Computed values

Ti2Ni2GaSb (I-42d), nickel vacancy (V(Ni)) by r2SCAN with HSE06 band edges -> zero-phonon line for electron capture in charge state +1 0.50 eV, relaxation energy for electron capture in charge state +1 0.12 eV, average phonon energy ⟨ħω⟩ for electron trapping at a defect of charge +1 25 meV, lower bound on the HR factor for electron capture at charge +1 4.7, classical barrier height Eb for radiationless electron capture at defect charge +1 0.32 eV, Eem (radiative e⁻ capture, initial charge +1) 0.39 eV
Ag2CdSiSe3Te (Cm) by SOGGA -> lowest optical-branch frequency at the BZ center (negative for an imaginary mode) 20.19 cm^-1
LaRhIrSnP (P4/nmm) by r2SCAN -> R(450 nm) 42 %, R(550 nm) 49 %, R(633 nm) 48 %, R(650 nm) 49 %
AlTaO4 (I41md), self-trapped hole by r2SCAN -> trapping energy 0.43 eV, level position above the VBM 1.90 eV, lattice distortion energy 1.47 eV, migration barrier 0.31 eV
K2FeP2O7 (P-421m), (1 0 0)-oriented surface, O termination above K by r2SCAN+U -> theoretical surface band gap 3.09 eV
Cu6Sn5(110) [C2/c]/Ca2PI(10-11) [R-3m] by r2SCAN+rVV10 (remark: this method failed a lab check: work of separation) -> work of interfacial separation 0.94 J m-2
TlSO3Cl (R-3m) by r2SCAN -> minimum S–O interatomic distance 1.45 angstrom, minimum S–Cl interatomic distance 2.18 angstrom, minimum Tl–O interatomic distance 2.99 angstrom
PtC2N2H8Cl2 (P-1) by r2SCAN+rVV10 -> energy above the hull (EAH) 158 meV/atom, cohesive energy (E_coh) 3.90 eV atom⁻¹, mass per unit volume 3.61 g/cm³, E_form (SOC) -0.403 eV atom⁻¹
rhombohedral Pr2Fe17 by r2SCAN -> heat of formation 0.07 eV atom⁻¹
CaPdCuP2 (I-4m2) by r2SCAN -> B0 111 GPa
Nb4Ti2Mo3 (P-3m1) by PBEsol -> V/N 16.3 Å³/atom
TlLaO (P4/nmm) by r2SCAN -> avg. Im ε_inter for λ from 800 to 2500 nm 11
Mg6ZnGa (Amm2) by r2SCAN -> imaginary dielectric function ε2 (interband only) at 3 eV 4.3, imaginary dielectric function ε2 (interband only) at 5 eV 0.79
Ru2MoGa (Fm-3m) by r2SCAN -> average partial charge on ruthenium by Bader partitioning -0.61 e, average partial charge on molybdenum by Bader partitioning 0.80 e, average partial charge on gallium by Bader partitioning 0.42 e
V2MoCr2 (R-3m) by r2SCAN -> ρλ along the worst axis 10.9 ×10⁻¹⁶ Ω m²
KH(100) [Fm-3m] on top of AlInN2(100) [Pmc21] [wurtzite (11-20)] by r2SCAN+rVV10 with HSE06 band edges -> ΔEv (film relative to the substrate) -2.67 eV, ΔEc (film relative to the substrate) -0.683 eV
Cd5ZnS6 (Pm), neutral cadmium vacancy (V(Cd)) (site 2 of 5), cell size N_atoms = 24 by PBEsol (remark: doubtful) -> cell spin magnetic moment 0.291 Bohr magnetons, maximum atom-resolved spin moment 0.074 Bohr magnetons
Sn2Pb2S2TeSe (Pm) by DD-r2SCANH -> theoretical minimum direct energy gap 1.301 eV
Ag3Au5In (C2/m) by r2SCAN -> B0 124 GPa
ZrNi4B (P6/mmm) by r2SCAN -> rigidity modulus 96.1 GPa, modulus of elasticity 250 GPa, Poisson ratio (ν) 0.30, mass per unit volume 8.13 g/cm³, bulk modulus under hydrostatic loading 211 GPa, universal elastic anisotropy index 0.11
C5H3N2S2 (P21) by r2SCAN+rVV10 -> conduction-band density-of-states effective mass 5.8 m₀, effective density of states at the conduction band edge at room temperature 3.5e+20 per cm³, energy of the next same-spin conduction band above the lowest conduction band 0.00 eV, mh 1.6 m₀, hole density-of-states effective mass 3.1 m₀, effective density of states at the valence band edge at room temperature 1.4e+20 per cm³
LiH2PO4 (Pna21) by GW (G₀W₀@r2SCAN) -> theoretical direct gap Eg^dir 9.57 eV, Z_VBM 0.82, quasiparticle weight at the conduction band minimum 0.88
Sr2Cu4AgGe3 (P-4m2) by r2SCAN -> unscreened plasma frequency 4.27 eV, square root of the mean-square Fermi velocity 5.97 ×10⁵ m/s, product of resistivity and mean free path 17.1 ×10⁻¹⁶ Ω m², smallest principal plasma frequency 2.25 eV, maximum Drude plasma frequency 4.98 eV, ρ × λ (best axis) 12.8 ×10⁻¹⁶ Ω m²
beta-Si3N4, oxygen–oxygen complex (O(N)–O(i)) by PBE0 -> transition level ε(1−/0) measured from the VBM 1.68 eV, transition level ε(3−/1−) measured from the VBM 5.94 eV